[r²SCAN] tetragonal scheelite bismuth vanadium tetraoxide: rms displacement along one axis at 0 K (Bi) = 0.036 Å, rms displacement along one axis at 0 K (V) = 0.038 Å, rms displacement along one axis at 0 K (O) = 0.062 Å
[r²SCAN] Pt₃B (space group P6₃22): field gradient Vzz (B) = 0.04 ×10²¹ V/m²